Simulation summary

When La6SiSe2S3 [C2/m] is calculated with r²SCAN+rVV10, the energy above hull is 18 meV/atom, the cohesive energy is 5.88 eV/atom, the states at Fermi level is 0.39 per eV per atom, the unenhanced Sommerfeld coefficient is 11.0 mJ/(mol K²) and the density is 5.70 g/cm³.
When SrMgSn [P63/mmc] is calculated with r²SCAN, the energy above hull is 59 meV/atom, the cohesive energy is 2.86 eV/atom, the states at Fermi level is 0.09 per eV per atom, the unenhanced Sommerfeld coefficient is 0.66 mJ/(mol K²), the density is 4.18 g/cm³ and the formation energy with spin-orbit coupling is -0.610 eV/atom.
When La4CoPdI2 (lanthanum cobalt palladium iodide) [P2/m] is calculated with r²SCAN+rVV10, the energy above hull is 0.0 meV/atom, the cohesive energy is 4.55 eV/atom, the states at Fermi level is 0.61 per eV per atom, the unenhanced Sommerfeld coefficient is 11.44 mJ/(mol K²), the density is 6.46 g/cm³ and the formation energy with spin-orbit coupling is -0.881 eV/atom.
We ran r²SCAN+U on Sr2La3Co4FeO15 [R3m] and found that its energy above hull is 22 meV/atom, its states at Fermi level is 0.08 per eV per atom, its unenhanced Sommerfeld coefficient is 4.8 mJ/(mol K²) and its density is 6.60 g/cm³.
We ran r²SCAN on intermetallic Mg5Pd3Ag [P63/mcm] and found that its energy above hull is 63 meV/atom, its cohesive energy is 3.11 eV/atom, its states at Fermi level is 0.33 per eV per atom, its unenhanced Sommerfeld coefficient is 7.02 mJ/(mol K²) and its density is 5.93 g/cm³.
We ran r²SCAN on intermetallic WPt2Au [P4/mmm] and found that its energy above hull is 49 meV/atom, its cohesive energy is 5.90 eV/atom, its states at Fermi level is 0.48 per eV per atom, its unenhanced Sommerfeld coefficient is 4.56 mJ/(mol K²), its density is 20.14 g/cm³ and its formation energy with spin-orbit coupling is -0.193 eV/atom.
When La2Cu2O5 [Ima2] is calculated with r²SCAN, the energy above hull is 75 meV/atom, the cohesive energy is 5.65 eV/atom, the states at Fermi level is 0.06 per eV per atom, the unenhanced Sommerfeld coefficient is 1.35 mJ/(mol K²) and the density is 6.81 g/cm³.
We ran r²SCAN on intermetallic MgRhCu2 [F-43m] and found that its energy above hull is 90 meV/atom, its cohesive energy is 3.88 eV/atom, its states at Fermi level is 0.23 per eV per atom, its unenhanced Sommerfeld coefficient is 2.20 mJ/(mol K²) and its density is 7.97 g/cm³.